r2SCAN gives AlSiO3(OH) (P21/c) an unsigned quadrupole coupling constant (QCC) of H of 0.173 MHz, a frequency of the uppermost H NQR line of 0.132 MHz, a Vzz(Si) of 3.49 ×10²¹ V/m² and an asymmetry parameter η of the Si EFG tensor of 0.91.